DFT results

compound & space group & case & lab value & theory & Sommerfeld coefficient [mJ/(mol K²)] \\
\hline
Nb$_{3}$Co$_{3}$Pt$_{2}$ & #25 & in the unit cell of Mo$_{3}$Co$_{3}$Pt$_{2}$ & - & PBEsol+DMFT & 61.856 \\
SrRhAl$_{4}$Si$_{2}$ & #123 & - & - & PBEsol+DMFT & 3.840 \\
molybdenum (Mo) & - & - & Sommerfeld coefficient 1.83 mJ/(mol K²) (natural isotopic composition) & PBEsol+DMFT & 1.529 \\
Zr$_{3}$TiFe$_{4}$H$_{4}$ & #42 & - & - & PBEsol+DMFT & 54.04 \\
CoPtSe$_{4}$ & #10 & uniaxially strained by +3% along [010] & - & PBEsol+DMFT & 4.458 \\
FeRh2S4 & P-1 & +2% uniaxial strain along [001] & - & PBEsol+DMFT & 20.909 \\
SrIrNi & #74 & - & - & PBEsol+DMFT & 7.539 \\
Hf$_{2}$ZrTa$_{3}$Fe$_{6}$ & #65 & - & - & PBEsol+DMFT & 71.68 \\
VAu & #123 & under uniaxial strain of +3% in the [001] direction, other dimensions fixed & - & PBEsol+DMFT & 12.346 \\
NiCuAl$_{2}$ & #225 & - & - & PBEsol+DMFT & 2.224 \\
MoVTe$_{4}$ & #164 & -1% isotropic strain within the (0001) plane & - & PBEsol+DMFT & 19.458 \\
Nb2MoGa2 & P4/mbm & - & - & PBEsol+DMFT & 5.310 \\